DFT results

La2RhGa4Sn2 in I4/mmm
functional: DFT (r2SCAN)
5d-projected local density of states at the Fermi level per eV per lanthanum atom: 0.53
4f-projected local density of states at the Fermi level per eV per lanthanum atom: 0.16
4d-projected local density of states at the Fermi level per eV per rhodium atom: 0.50
4s-projected local density of states at the Fermi level per eV per gallium atom: 0.083
4p-projected local density of states at the Fermi level per eV per gallium atom: 0.22
5s-projected local density of states at the Fermi level per eV per tin atom: 0.054

Ni₂IrInB in P4/mmm
functional: DFT (r2SCAN)
3d-projected local density of states at the Fermi level per eV per nickel atom: 0.53
5d-projected local density of states at the Fermi level per eV per iridium atom: 0.48
5s-projected local density of states at the Fermi level per eV per indium atom: 0.027
5p-projected local density of states at the Fermi level per eV per indium atom: 0.23
2p-projected local density of states at the Fermi level per eV per boron atom: 0.21

Zr₃GeO in Cmcm
functional: DFT (r2SCAN)
4d-projected local density of states at the Fermi level per eV per zirconium atom: 0.50
4s-projected local density of states at the Fermi level per eV per germanium atom: 0.006
4p-projected local density of states at the Fermi level per eV per germanium atom: 0.066
2p-projected local density of states at the Fermi level per eV per oxygen atom: 0.061

Ti₅Rh₆Ge in P2/m
functional: DFT (r2SCAN)
3d-projected local density of states at the Fermi level per eV per titanium atom: 0.47
4d-projected local density of states at the Fermi level per eV per rhodium atom: 0.18
4s-projected local density of states at the Fermi level per eV per germanium atom: 0.005
4p-projected local density of states at the Fermi level per eV per germanium atom: 0.16